First-principles data

compound  symmetry  case  experiment  theory  remark  result
Co3RhAs4  Pm  -  -  DFT-r2SCAN  -  energy above the ground-state hull 56 meV/atom; E_coh 4.15 eV atom⁻¹; density of states at the Fermi energy 0.30 per eV per atom; γ_band 5.68 mJ/(mol K²); theoretical density 8.67 g/cm³
Ca1 In2 N2  R-3m  -  -  DFT-r2SCAN  -  energy above the ground-state hull 81 meV/atom; E_coh 3.78 eV atom⁻¹; density of states at the Fermi energy 0.004 per eV per atom; γ_band 0.05 mJ/(mol K²); theoretical density 6.28 g/cm³
S1 Te1 Zr1  P63mc  -  -  r2SCAN+rVV10  -  energy above the ground-state hull 10 meV/atom; E_coh 5.27 eV atom⁻¹; density of states at the Fermi energy 0.04 per eV per atom; γ_band 0.30 mJ/(mol K²); theoretical density 5.10 g/cm³; E_form (SOC) -1.414 eV atom⁻¹
Ni3 Se4 Ta1  P-43m  -  -  DFT-r2SCAN  -  energy above the ground-state hull 61 meV/atom; E_coh 4.50 eV atom⁻¹; density of states at the Fermi energy 0.32 per eV per atom; γ_band 6.00 mJ/(mol K²); theoretical density 6.65 g/cm³; E_form (SOC) -0.498 eV atom⁻¹
Co2 Nb1  P63/mmc  uniaxial [0001] strain of -0.5%  unstrained Co2 Nb1 (MgCu2 type, Fd-3m): Sommerfeld coefficient = 18.9 mJ/(mol K²)  PBEsol+DMFT  -  Sommerfeld coefficient 16.194 mJ/(mol K²)
amorphous (In2O3)0.37(SnO2)0.548(SiO2)0.082  -  -  -  r2SCAN+rVV10  a learned potential made the glass  phonon contribution to the entropy at room temperature 2.50 k_B per atom; energy of zero-point motion 66.7 meV/atom
Fe2 Sc7 Se2  Imm2  -  -  DFT-r2SCAN  -  energy above the ground-state hull 35 meV/atom; E_coh 4.55 eV atom⁻¹; density of states at the Fermi energy 0.40 per eV per atom; γ_band 10.3 mJ/(mol K²); theoretical density 4.41 g/cm³
GeSi3  P-6m2  -  -  PET-OMAD-S (machine-learned potential)  -  entropy at 298.15 K 94.24 J/(mol K)